At the r²SCAN level, stannite Cu$_{2}$HgSiTe$_{4}$ (space group I$\bar{4}$2m) shows a crystal density of 6.42 g/cc, an energy relative to competing phases of -2 meV per atom and a cohesive energy per atom of 2.90 eV/atom. Experiment gives Cu2HgSiTe4 (I-42m) a density of 6.5416 g/cm³ (tetragonal, calculated from X-ray cell).